Computed values

Compound & Space group & Method & Remark & Result \\
\hline
K$_3$WO(SH)S$_3$ & Pmn2$_1$, orthorhombic & r2SCAN and r2SCAN+rVV10 & signs depend on the cell's orientation & ionic part of the EO coefficient r$_{13}$ -0.81 pm/V; ionic part of the EO coefficient r$_{51}$ -0.08 pm/V; ionic part of the EO coefficient r$_{42}$ 0.74 pm/V; ionic part of the EO coefficient r$_{23}$ -1.12 pm/V; ionic part of the EO coefficient r$_{33}$ 0.34 pm/V \\
ZnIn2SnP4 & I-42m & r2SCAN & signs depend on the cell's orientation & ionic part of the EO coefficient r$_{63}$ 0.68 pm/V; ionic part of the EO coefficient r$_{41}$ 0.70 pm/V \\
Zn4TeSe3 & R3m & r2SCAN and r2SCAN+rVV10 & signs depend on the cell's orientation & ionic part of the EO coefficient r$_{33}$ 0.00 pm/V; ionic part of the EO coefficient r$_{22}$ -0.15 pm/V; ionic part of the EO coefficient r$_{13}$ 0.11 pm/V; ionic part of the EO coefficient r$_{51}$ 0.09 pm/V \\
IrNb$_3$(PO$_4$)$_6$ & R3, rhombohedral & r2SCAN & signs depend on the cell's orientation & ionic part of the EO coefficient r$_{33}$ 3.75 pm/V; ionic part of the EO coefficient r$_{22}$ -0.87 pm/V; ionic part of the EO coefficient r$_{51}$ -0.49 pm/V; ionic part of the EO coefficient r$_{13}$ 0.20 pm/V; ionic part of the EO coefficient r$_{11}$ 0.18 pm/V; ionic part of the EO coefficient r$_{41}$ 0.64 pm/V \\
Bi2OS2 & Cmc21 & r2SCAN & signs depend on the cell's orientation & ionic part of the EO coefficient r$_{33}$ -7.11 pm/V; ionic part of the EO coefficient r$_{42}$ 7.36 pm/V; ionic part of the EO coefficient r$_{23}$ 5.79 pm/V; ionic part of the EO coefficient r$_{51}$ 5.43 pm/V; ionic part of the EO coefficient r$_{13}$ 0.49 pm/V \\
Y$_2$Cu$_2$O$_2$SeS & P4mm, tetragonal & r2SCAN & signs depend on the cell's orientation & ionic part of the EO coefficient r$_{51}$ 0.86 pm/V; ionic part of the EO coefficient r$_{33}$ 0.75 pm/V; ionic part of the EO coefficient r$_{13}$ 0.18 pm/V \\
KSnAs & P6$_3$mc, hexagonal & r2SCAN and r2SCAN+rVV10 & signs depend on the cell's orientation & ionic part of the EO coefficient r$_{33}$ -1.32 pm/V; ionic part of the EO coefficient r$_{51}$ 0.60 pm/V; ionic part of the EO coefficient r$_{13}$ -0.46 pm/V \\
Rb$_3$VO(CO$_3$)(O$_2$)$_2$ & Cm, monoclinic & r2SCAN & signs depend on the cell's orientation & ionic part of the EO coefficient r$_{51}$ -1.89 pm/V; ionic part of the EO coefficient r$_{13}$ -0.98 pm/V; ionic part of the EO coefficient r$_{11}$ -0.74 pm/V; ionic part of the EO coefficient r$_{33}$ -1.70 pm/V; ionic part of the EO coefficient r$_{31}$ -0.86 pm/V; ionic part of the EO coefficient r$_{42}$ -1.05 pm/V \\
Zr$_3$Pd$_4$Bi$_4$ & I-42m, tetragonal & r2SCAN & signs depend on the cell's orientation & ionic part of the EO coefficient r$_{41}$ -0.49 pm/V; ionic part of the EO coefficient r$_{63}$ -0.55 pm/V \\
ordered In$_{0.5}$Al$_{0.5}$As & R3m, rhombohedral & r2SCAN and r2SCAN+rVV10 & signs depend on the cell's orientation & ionic part of the EO coefficient r$_{33}$ 0.78 pm/V; ionic part of the EO coefficient r$_{22}$ -0.56 pm/V; ionic part of the EO coefficient r$_{51}$ -0.28 pm/V; ionic part of the EO coefficient r$_{13}$ -0.51 pm/V \\
Pb$_3$ZrTi$_2$O$_9$ & Cm, monoclinic & r2SCAN & signs depend on the cell's orientation & ionic part of the EO coefficient r$_{13}$ -26.7 pm/V; ionic part of the EO coefficient r$_{62}$ 21.7 pm/V; ionic part of the EO coefficient r$_{33}$ 18.8 pm/V; ionic part of the EO coefficient r$_{11}$ 16.1 pm/V; ionic part of the EO coefficient r$_{53}$ 17.1 pm/V; ionic part of the EO coefficient r$_{42}$ 12.0 pm/V \\
Tl$_3$VSe$_4$ & I-43m, cubic & r2SCAN and r2SCAN+rVV10 & signs depend on the cell's orientation & ionic part of the EO coefficient r$_{41}$ -0.28 pm/V \\
ordered Mg$_{0.75}$Hg$_{0.25}$Te & P-43m, cubic & r2SCAN and r2SCAN+rVV10 & signs depend on the cell's orientation & ionic part of the EO coefficient r$_{41}$ -2.73 pm/V \\
Mg2InSbO6 & R3 & r2SCAN & signs depend on the cell's orientation & ionic part of the EO coefficient r$_{13}$ -2.14 pm/V; ionic part of the EO coefficient r$_{22}$ -0.02 pm/V; ionic part of the EO coefficient r$_{11}$ -0.13 pm/V; ionic part of the EO coefficient r$_{41}$ 0.17 pm/V; ionic part of the EO coefficient r$_{51}$ 0.03 pm/V; ionic part of the EO coefficient r$_{33}$ -0.93 pm/V \\
Hf$_3$SnO$_8$ & P2, monoclinic & r2SCAN & signs depend on the cell's orientation & ionic part of the EO coefficient r$_{22}$ 1.42 pm/V; ionic part of the EO coefficient r$_{63}$ -0.59 pm/V; ionic part of the EO coefficient r$_{43}$ 0.51 pm/V; ionic part of the EO coefficient r$_{32}$ 0.44 pm/V; ionic part of the EO coefficient r$_{12}$ -0.37 pm/V; ionic part of the EO coefficient r$_{61}$ 0.18 pm/V \\
Al4(P2S6)3 & C2 & r2SCAN and r2SCAN+rVV10 & signs depend on the cell's orientation & ionic part of the EO coefficient r$_{61}$ 0.24 pm/V; ionic part of the EO coefficient r$_{12}$ 0.20 pm/V; ionic part of the EO coefficient r$_{22}$ -0.19 pm/V; ionic part of the EO coefficient r$_{32}$ 0.20 pm/V; ionic part of the EO coefficient r$_{43}$ 0.03 pm/V; ionic part of the EO coefficient r$_{41}$ 0.05 pm/V \\
GaAl(PO$_4$)$_2$ & C2, monoclinic & r2SCAN & signs depend on the cell's orientation & ionic part of the EO coefficient r$_{61}$ 0.29 pm/V; ionic part of the EO coefficient r$_{32}$ -0.44 pm/V; ionic part of the EO coefficient r$_{63}$ 0.32 pm/V; ionic part of the EO coefficient r$_{12}$ 0.06 pm/V; ionic part of the EO coefficient r$_{41}$ 0.15 pm/V; ionic part of the EO coefficient r$_{43}$ -0.03 pm/V \\
SrGeO$_3$ & P2$_1$2$_1$2$_1$, orthorhombic & r2SCAN & signs depend on the cell's orientation & ionic part of the EO coefficient r$_{63}$ 0.47 pm/V; ionic part of the EO coefficient r$_{52}$ 0.37 pm/V; ionic part of the EO coefficient r$_{41}$ 0.30 pm/V \\
ordered InAs$_{0.25}$P$_{0.75}$ & P-43m, cubic & r2SCAN and r2SCAN+rVV10 & signs depend on the cell's orientation & ionic part of the EO coefficient r$_{41}$ -1.00 pm/V \\
BiMg$_2$ScO$_6$ & R3, rhombohedral & r2SCAN & signs depend on the cell's orientation & ionic part of the EO coefficient r$_{33}$ -1.86 pm/V; ionic part of the EO coefficient r$_{13}$ 3.01 pm/V; ionic part of the EO coefficient r$_{22}$ 0.97 pm/V; ionic part of the EO coefficient r$_{51}$ 0.25 pm/V; ionic part of the EO coefficient r$_{41}$ 0.41 pm/V; ionic part of the EO coefficient r$_{11}$ 0.42 pm/V \\
ordered ZnTe$_{0.5}$Se$_{0.5}$ & P-4m2, tetragonal & r2SCAN and r2SCAN+rVV10 & signs depend on the cell's orientation & ionic part of the EO coefficient r$_{51}$ -0.11 pm/V; ionic part of the EO coefficient r$_{13}$ -0.06 pm/V \\
Cu$_2$InAlS$_4$ & I-42m, tetragonal & r2SCAN & signs depend on the cell's orientation & ionic part of the EO coefficient r$_{41}$ 1.18 pm/V; ionic part of the EO coefficient r$_{63}$ 0.15 pm/V \\